We ran SevenNet-0 (machine-learned potential) on NbS in Pm-3m, #221 and found that its unit-cell volume (6 atoms) is 110.1 Å³.

When MoTi<sub>3</sub>Si<sub>2</sub> in P-3m1, #164 is calculated with DFT (PBEsol), the unit-cell volume is 86.84 Å³ and the number of atoms in the cell is 6.